DFT results

At the r2SCAN+rVV10 level, Ag₂SeO₄ in Fddd, orthorhombic shows a shear modulus G of 10 GPa and a Young's modulus E of 30 GPa.

According to r2SCAN, Ta₂Nb₅W₅ in C2/m, monoclinic has a shear modulus G of 65.7 GPa, a Young's modulus E of 180 GPa, a Poisson ratio (ν) of 0.37, a crystal density of 14.2 g/cm3, a bulk modulus of 230 GPa and an A^U of 0.36.

According to r2SCAN+rVV10, Ga₂SnTe in I4̄2d, tetragonal has a shear modulus G of 27 GPa and a Young's modulus E of 67 GPa.

At the r2SCAN+rVV10 level, Ba₃MnS₅ in I4/mcm, tetragonal shows a shear modulus G of 24.6 GPa, a Young's modulus E of 62.4 GPa, a Poisson ratio (ν) of 0.27, a crystal density of 4.34 g/cm3, a bulk modulus of 44.4 GPa and an A^U of 0.20.

At the r2SCAN level, V₄Mn₃Ga in Pmmm, orthorhombic shows a shear modulus G of 78.5 GPa, a Young's modulus E of 185 GPa, a Poisson ratio (ν) of 0.18, a crystal density of 6.63 g/cm3, a bulk modulus of 96.5 GPa and an A^U of 0.30.

At the r2SCAN+rVV10 level, BaC2S2O6F6 in C2/c shows a shear modulus G of 10.4 GPa, a Young's modulus E of 25.7 GPa, a Poisson ratio (ν) of 0.24, a crystal density of 3.12 g/cm3, a bulk modulus of 15.2 GPa and an A^U of 1.2.

According to r2SCAN, BiPdSnO6 in P-31c has a shear modulus G of 71.2 GPa, a Young's modulus E of 184 GPa, a Poisson ratio (ν) of 0.29, a crystal density of 7.74 g/cm3, a bulk modulus of 143 GPa and an A^U of 0.54.

At the r2SCAN+rVV10 level, Cd₁₁Zn₄HfTe₁₆ in I4̄2m, tetragonal shows a shear modulus G of 14 GPa and a Young's modulus E of 39 GPa.

According to r2SCAN, TaWTcC2N in Amm2 has a shear modulus G of 263 GPa and a Young's modulus E of 641 GPa.

According to r2SCAN, ScTiRuO₆ in P3̄1c, trigonal has a shear modulus G of 89.9 GPa, a Young's modulus E of 232 GPa, a Poisson ratio (ν) of 0.29, a crystal density of 4.82 g/cm3, a bulk modulus of 181 GPa and an A^U of 0.27.

According to r2SCAN+rVV10, ZnIn₃Al₃SnN₈ in P1, triclinic has a shear modulus G of 83 GPa and a Young's modulus E of 213 GPa.

At the r2SCAN level, SrCa₃Zn in Cm, monoclinic shows a shear modulus G of 10.2 GPa, a Young's modulus E of 26.1 GPa, a Poisson ratio (ν) of 0.27, a crystal density of 2.36 g/cm3, a bulk modulus of 19.3 GPa and an A^U of 0.58.

According to r2SCAN, Nb₂VRu₅ in Pbam, orthorhombic has a shear modulus G of 117 GPa, a Young's modulus E of 306 GPa, a Poisson ratio (ν) of 0.31, a crystal density of 10.5 g/cm3, a bulk modulus of 269 GPa and an A^U of 0.13.

According to r2SCAN, Sr₂PdAuP₂ in P6̄m2, hexagonal has a shear modulus G of 39.6 GPa, a Young's modulus E of 101 GPa, a Poisson ratio (ν) of 0.28, a crystal density of 6.63 g/cm3, a bulk modulus of 72.7 GPa and an A^U of 0.29.

At the r2SCAN level, KTlSe₃ in P2₁/c, monoclinic shows a shear modulus G of 6 GPa and a Young's modulus E of 15 GPa.

At the r2SCAN level, BaZnGaGe₂ in I4̄m2, tetragonal shows a shear modulus G of 31.4 GPa, a Young's modulus E of 79.2 GPa, a Poisson ratio (ν) of 0.26, a crystal density of 6.19 g/cm3, a bulk modulus of 55.1 GPa and an A^U of 0.54.